formula	space group	functional	result
AgAlGeSe₄	I-4, No. 82	r²SCAN+rVV10 and r²SCAN	hole Frohlich coupling 1.02; hole polaron binding 29 meV; hole polaron mass 1.3 m_e; mean longitudinal polar phonon 27 meV
InAlSbAs	R3m	G0W0 with spin-orbit coupling	calculated band gap 0.7 eV
Zr-Ti-Fe compound ZrTiFe₂	P4/mmm, No. 123	DFT (r2SCAN)	site moments (Zr) -0.51 μB; site moments (Ti) -1.06 μB; site moments (Fe) 2.00 μB
TiAgB	P-3m1	DFT (r2SCAN)	unscreened plasma energy of free electrons 2.49 eV; least unscreened plasma energy over polarisations 1.84 eV; lowest plasmon 10.18 eV; plasmonic quality −ε1/ε2 at 633 nm 0.56; sunlight absorbed by an opaque piece 40 %; daylight through a 10 nm film 38 %